Calculated properties

- monoclinic ZrTeS (space group #12): r2SCAN+rVV10 main component Vzz of the EFG tensor at Zr -1.62 ×10²¹ V/m², Zr quadrupolar asymmetry parameter ηQ 0.88, abs(CQ) for Zr 6.89 MHz, highest Zr NQR frequency 1.86 MHz, main component Vzz of the EFG tensor at Te -6.14 ×10²¹ V/m², Te quadrupolar asymmetry parameter ηQ 0.96